Ca16LaMo15O48 in P1 by r2SCAN+U → magnetic moment per formula unit 5.00 μB
ScNbSb in Cmcm by r2SCAN+rVV10 → magnetic moment per formula unit 0.00 μB
Nb4P3N in Pmm2 by r2SCAN+rVV10 → magnetic moment per formula unit 0.00 μB
Al2C in P-3 by DFT (r2SCAN) → magnetic moment per formula unit 0.00 μB
Cs2HgCd2Te4 in Ibam by r2SCAN+rVV10 → magnetic moment per formula unit 0.00 μB
Cu2SiSeS2 in Imm2 by r2SCAN+rVV10 → magnetic moment per formula unit 0.00 μB
CaOsB2 in Pnma by DFT (r2SCAN) → magnetic moment per formula unit 0.00 μB
WTeSe in Cm by r2SCAN+rVV10 → magnetic moment per formula unit 0.00 μB
thiogallate-type cadmium thioaluminate by DFT (r2SCAN) → magnetic moment per formula unit 0.00 μB
Cs3CuO3 in C2/m by DFT (r2SCAN) → magnetic moment per formula unit 0.00 μB
Ta2Ru3Al in P4/mmm by DFT (r2SCAN) → magnetic moment per formula unit 0.35 μB
LaNiAg in Cmcm by DFT (r2SCAN) → magnetic moment per formula unit 0.00 μB